Simulation summary

According to r2SCAN, rhombohedral LaTi₄S₈ [R3̄m, rhombohedral] has a magnetisation of 0.009 T and a spin polarisation at Fermi level of 16 %.